Simulation summary

According to r2SCAN meta-GGA, sodium calcium bismuth oxide (Na3Ca2BiO6) (space group Fddd, #70) has an electrons per atom (filled shells, Bi 6s) of 1.1, a band centre from the valence band top (filled shells, Bi 6s) of -7.92 eV, an electrons per atom (filled shells, Bi 6p) of 1.2, a band centre from the valence band top (filled shells, Bi 6p) of -3.08 eV, an electrons per atom (filled shells, O 2p) of 5.2 and a band centre from the valence band top (filled shells, O 2p) of -1.05 eV. According to r2SCAN+U, Mg6ZnVO8 (space group P4/mmm) (at 600 K) has a median free path (heat carriers) of 52 nm, a median speed (heat carriers) of 5.1 km/s and a median lifetime (heat carriers) of 12 ps. According to r2SCAN meta-GGA, a (110)-oriented surface of mercury cadmium zinc sulfide (Hg2CdZnS4) (space group I-42m, #121) (terminated by CdZnS2 over S, from the bulk band edges) has a surface electron affinity of 5.14 eV. At the r2SCAN+rVV10 level, amorphous As39S19Se42 (remark: a learned potential made the glass; this method failed its lab check; its conductivities tend to be low) shows a Allen-Feldman thermal conductivity (600 K) of 0.149 W/(m K). At the r2SCAN meta-GGA level, Bi2O2(SO3) (space group P1) shows a mean Bader basin volume (Bi) of 19.1 Å³, a mean Bader basin volume (S) of 9.0 Å³ and a mean Bader basin volume (O) of 13.8 Å³. According to HSE06 hybrid DFT, a Ni–In defect pair (Ni_i–In_Si) in diamond cubic silicon has a net spin moment (charge +1) of 0 μB, a net spin moment (charge 0) of 1 μB and a net spin moment (charge -1) of 0 μB. According to PBEsol+DMFT, sodium manganese tin chloride (Na2MnSnCl6) (space group R3, #146) (on the lattice of Na2MnSnBr6) has a largest lasting moment of a d shell in the paramagnet of 4.890 μB and a largest instantaneous moment of a d shell of 4.901 μB. According to rSCAN, TiPt2Al4 (space group R-3m) (remark: doubtful: it includes the strain energy of another functional's geometry) has an energy of formation of -0.94 eV per atom. According to r2SCAN with spin–orbit coupling, electrons in BiSe2 (space group C2/m) (remark: The undoped crystal's own electrons and holes change the coefficient by 10 μV/K or more up to 10¹⁸ per cm³ at 600 K and up to 10¹⁹ at 900 K, and the second set's often at heavier doping and lower temperature too. Those values hang on the gap, and on giving electrons and holes the same relaxation time. r2SCAN usually makes a gap too narrow. HSE06 gives these bands a gap of 0.70 eV) has a Seebeck coefficient at 300 K (doping 1e+18 per cm³) of -312 μV/K, a Seebeck coefficient at 300 K (doping 1e+19 per cm³) of -148 μV/K, a Seebeck coefficient at 300 K (doping 1e+20 per cm³) of -98 μV/K and a Seebeck coefficient at 300 K (doping 1e+21 per cm³) of -33 μV/K. At the PET-OMat-S+D3(BJ) (machine-learned potential) level, ScInAl2N4 (space group P-4m2) (at 10 GPa) (remark: without LO-TO splitting) shows a top optical phonon of 771 cm⁻¹. At the r2SCAN with HSE06 band edges level, an As monovacancy (V_As) in CuAu-ordered GaAs0.5P0.5 shows a zero phonon line (electron capture at charge +1) of 1.03 eV, a relaxation energy (electron capture at charge +1) of 0.38 eV, a mean phonon energy (electron capture at charge +1) of 15 meV, a lower bound on the Huang Rhys factor (electron capture at charge +1) of 26.4, a classical barrier to nonradiative capture (electron capture at charge +1) of 0.27 eV and an emission peak if radiative (electron capture at charge +1) of 0.65 eV. At the r2SCAN with HSE06 band edges level, IrGe on a 3C-SiC(110) substrate (remark: this method failed its lab check) shows an electron barrier of 0.98 eV and a hole barrier of 1.24 eV. According to r2SCAN meta-GGA, intermetallic Ba2SrPt4Sn3 (space group P-4m2, #115) has a wavelength (dip in reflectance) of 490 nm and a reflectance (dip in reflectance) of 34 %. According to r2SCAN+rVV10, calcium scandium gallium telluride (Ca2ScGaTe5) (space group Cmc2_1, #36) has a mean electron mass of 0.35 electron masses. At the GGA-PBEsol level, ordered Ag3Al0.5Ga1.5 (space group Cm, #8) shows an energy of formation of -0.03 eV per atom. According to r2SCAN meta-GGA, Cs2TiGe3O9 (space group P6_3/m, #176) has a rms displacement along one axis at 0 K (Cs) of 0.044 Å, a rms displacement along one axis at 0 K (Ti) of 0.040 Å, a rms displacement along one axis at 0 K (Ge) of 0.036 Å and a rms displacement along one axis at 0 K (O) of 0.063 Å. According to a dielectric-dependent hybrid with spin–orbit coupling, the β-Al0.25In0.25Ga1.5O3/β-Al0.5In0.25Ga1.25O3 interface on a (−201) β-Al0.25In0.25Ga1.5O3 substrate (remark: this method failed a lab check: barrier for holes) has a hole barrier from the first layer into the second of -0.054 eV. At the r2SCAN meta-GGA level, intermetallic ScZrMn4 (space group F-43m, #216) shows a shear modulus of 76.2 GPa, a Young's modulus of 170 GPa, a Poisson ratio of 0.12, a density of 5.99 g/cm³, a hydrostatic bulk modulus of 74.0 GPa and a universal anisotropy index of 0.07. According to r2SCAN+rVV10, GePO3F (space group P21/c) has a hole mass (at 4° from the normal to the ab plane) of 1.8 m_e, a hole mass (along b) of 1.9 m_e and a hole mass (at 4° from a) of 8.0 m_e. At the r2SCAN+U level, hafnium tantalum molybdenum oxide (HfTaMoO6) (space group P-31c, #163) shows a volume of 12.1 Å³ per atom. According to r2SCAN+rVV10, intermetallic Ca5Bi2 (space group C2/c, #15) has an energy above hull of 91 meV/atom, a cohesive energy of 3.02 eV/atom, a density of 4.19 g/cm³ and a formation energy with spin-orbit coupling of -0.695 eV/atom. According to HSE06 hybrid DFT, a Te-on-As substitution (Te_As) in titanium ruthenium arsenide (Ti2Ru3As2) (space group R3m, #160) (site 3a at 0 0 0.74) (remark: further charges may be stable) has a transition level above valence band (+1/0) of 0.89 eV and a transition level below conduction band (+1/0) of 0.00 eV. According to r2SCAN+rVV10 shifted to the HSE06 gap, rubidium calcium antimonide (RbCaSb) (space group P4/nmm, #129) has a computed onset above band gap of 0.15 eV, an onset of direct absorption at 10 per μm of 2.64 eV, a direct absorption at 589 nm of 0.00 per μm and an efficiency of an ideal solar cell 0.5 μm thick by direct absorption of 13.5 %. According to r2SCAN+rVV10, Mn3Mg2STe4 (space group R3m, #160) (remark: not the ground state) has a mean electron mass of 0.17 electron masses. According to HSE06 hybrid DFT, natisite-type Na2TiGeO5 has a computed least direct gap of 5.51 eV and a computed band gap with spin-orbit coupling of 5.33 eV. According to r2SCAN+rVV10, Pm-3m HfRu(110) on Fm-3m NbN(100) has a work of separation of 3.28 J/m², a shortest distance across of 2.39 Å and a contact potential of 1.20 eV. According to r2SCAN+U+rVV10, RbBaCrCl6 (space group P-31c) has a quadrupole coupling size (Ba) of 55.7 MHz, a highest NQR line (Ba) of 27.8 MHz, a field gradient Vzz (Cr) of -0.116 ×10²¹ V/m², a field gradient's asymmetry (Cr) of 0.00, a quadrupole coupling size (Cr) of 0.420 MHz and a highest NQR line (Cr) of 0.210 MHz. At the GGA-PBEsol level, ordered In0.5Ga0.5P (space group R3m, #160) (on the lattice of InGaAs2) shows a lowest optical phonon at the zone centre (negative if imaginary) of 50.43 cm⁻¹. According to r2SCAN meta-GGA, PdTeO4 (space group C2/c) has an energy above hull of 165 meV/atom, a cohesive energy of 3.61 eV/atom, a density of 5.04 g/cm³ and a formation energy with spin-orbit coupling of -0.641 eV/atom. According to r2SCAN+rVV10, lanthanum bismuth sulfide (LaBiS3) (space group P2_1/m, #11) has an energy above hull of 0.0 meV/atom, a cohesive energy of 4.71 eV/atom, a density of 5.96 g/cm³ and a formation energy with spin-orbit coupling of -1.440 eV/atom. At the WC level, B11 TiAu (space group P4/nmm, #129) shows a reflectance at 589 nm of 58.02 %, a refractive index at 589 nm of 3.324, an extinction coefficient at 589 nm of 3.603, a refractive index at 193 nm of 1.357 and an extinction coefficient at 193 nm of 2.233. At the r2SCAN meta-GGA level, SrGa2Sb2O7 (space group R32, #155) shows a hole mass (in the ab plane) of 3.6 m_e and a hole mass (along c) of 1.3 m_e.